Simulation summary

Within r2SCAN with HSE06 band edges, a substitutional F impurity at the S site (F$_{S}$) in orthorhombic Sr$_2$ScGaS$_5$ (Cmc2$_1$) (site 4a at 0 0.35 0.68, in the growth that favours it most) (remark: further charges may be stable) is found to have a formation energy with Fermi level in mid gap of 0.39 eV.

tetragonal BaAuSn$_3$ (I4mm) was studied in optB86b-vdW (remark: doubtful: it includes the strain energy of another functional's geometry), where its formation energy equals -0.58 eV/atom.

Zr2CrPt (P4/mmm) was studied in r2SCAN, where its field gradient Vzz (Zr) equals 1.32 ×10²¹ V/m², its field gradient's asymmetry (Zr) equals 0.00, its quadrupole coupling size (Zr) equals 5.61 MHz, its highest NQR line (Zr) equals 1.68 MHz, its field gradient Vzz (Cr) equals 3.19 ×10²¹ V/m² and its field gradient's asymmetry (Cr) equals 0.00.

Within PBEsol, rhombohedral PbZn$_4$S$_3$Se$_2$ (R3m) is found to have a formation energy of -0.62 eV/atom.

Within r2SCAN, HoFe₂Si₂ (#139) (remark: 4f moments left out) is found to have a largest atomic moment of 2.58 μB, a magnetisation of 0.76 T, a size of the spin polarisation at Fermi level of 10 % and a lead of parallel spins over the best other order of 39 meV per magnetic atom.

Within r2SCAN, orthorhombic Ag$_6$SnSb (Pmm2) is found to have an absorption of a small sphere in water (400 to 700 nm) of 13 μm²/μm³ and an absorption of a small sphere in water (700 to 1350 nm) of 4.7 μm²/μm³.

monoclinic K$_6$Au$_2$ICl$_3$ (C2/m) was studied in r2SCAN+rVV10, where its volume equals 34.0 Å³/atom.

Within r2SCAN, monoclinic La$_4$Ni$_2$Ag$_3$ (P2/m) is found to have an elastic constant (C11) of 79.0 GPa, an elastic constant (C12) of 38.9 GPa, an elastic constant (C13) of 41.4 GPa, an elastic constant (C22) of 81.3 GPa, an elastic constant (C23) of 46.6 GPa and an elastic constant (C33) of 79.4 GPa.

Within r2SCAN, tetragonal Pt$_5$Zn$_4$In (P4/mmm) is found to have a volume of 14.8 Å³/atom.

Within r2SCAN+rVV10, Tl3Y2ScTe6 (C2/m) is found to have an electron density of states mass of 3.7 m_e, an effective density of conduction states at 300 K of 1.8e+20 per cm³, a distance to the next conduction band of 0.09 eV, a hole mass of 0.21 m_e, a hole density of states mass of 0.21 m_e and an effective density of valence states at 300 K of 2.5e+18 per cm³.

Within r2SCAN, tetragonal NbNiRhCu (I$\bar{4}$m2) is found to have an interband ε2 (3 eV) of 23 and an interband ε2 (5 eV) of 9.8.

triclinic Ti$_2$GeO$_6$ (P$\bar{1}$) was studied in r2SCAN, where its formation energy equals -2.75 eV/atom.

orthorhombic RbURuO$_6$ (Imma) was studied in r2SCAN shifted to the HSE06 gap, where its refractive index at long wavelengths equals 2.45, its electronic permittivity equals 6.01, its refractive index at 589 nm equals 2.91, its birefringence at long wavelengths equals 0.485, its birefringence at 589 nm equals 1.034 and its onset of direct absorption at 1 per μm equals 2.42 eV.

Within r2SCAN, monoclinic La$_6$Co$_2$Ru (C2/m) is found to have an electrons per atom (filled shells, Ru 4d) of 7.4 and a band centre from the Fermi level (filled shells, Ru 4d) of -2.07 eV.

Within r2SCAN, IrCu5Zn6 (Cmmm) is found to have a states at the Fermi level per eV per atom of its element (Ir 5d) of 0.73, a states at the Fermi level per eV per atom of its element (Cu 3d) of 0.097 and a states at the Fermi level per eV per atom of its element (Zn 3d) of 0.008.

The 121Sb Mössbauer spectrum of Y5Sb4 (P63/mcm) was studied in r2SCAN+rVV10, where its mean isomer shift against InSb equals 1.23 mm/s.